r²SCAN gives rhombohedral SrCaO2 (R-3m, no. 166) an electronic contribution to the dielectric constant from r2SCAN of 3.54.

r²SCAN gives monoclinic TlNbO3 (C2/c, no. 15) an electronic contribution to the dielectric constant from r2SCAN of 7.04.

r²SCAN predicts that RbSbF6 (R-3) has an electronic contribution to the dielectric constant from r2SCAN of 2.00.

r²SCAN gives Tl2HgSnS4 (I-42m) an electronic contribution to the dielectric constant from r2SCAN of 7.62.

r²SCAN gives trigonal LiYS2 (P-3m1, no. 164) an electronic contribution to the dielectric constant from r2SCAN of 5.30.

r²SCAN gives trigonal MgGaSe2Br (P3m1, no. 156) an electronic contribution to the dielectric constant from r2SCAN of 5.08.

r²SCAN gives rhombohedral RbBiF6 (R-3, no. 148) an electronic contribution to the dielectric constant from r2SCAN of 2.29.

r²SCAN gives orthorhombic AgCuS (Cmcm, no. 63) an electronic contribution to the dielectric constant from r2SCAN of 10.24.

r²SCAN predicts that KAuF4 (Cc) has an electronic contribution to the dielectric constant from r2SCAN of 2.02.

r²SCAN predicts that NaBF4 (I-4) has an electronic contribution to the dielectric constant from r2SCAN of 1.72.

r²SCAN predicts that trigonal CsRbHfCl6 (P3m1, no. 156) has an electronic contribution to the dielectric constant from r2SCAN of 2.83.

r²SCAN predicts that monoclinic Sb2O5 (C2/c, no. 15) has an electronic contribution to the dielectric constant from r2SCAN of 4.44.